Computed values

Compound & Symmetry & System & Functional & Electron binding energy with the valence band edge Ev taken as zero [eV] & Core-level ΔEb [eV] & Initial-state shift [eV] & Final-state contribution to the core-level shift [eV] \\
\hline
Mg3MoN4 & Pmn21 & Mo 3d core level, reference: molybdenum, in space group 229 & DFT-r2SCAN & 228.73 & 0.83 & -0.59 & 1.42 \\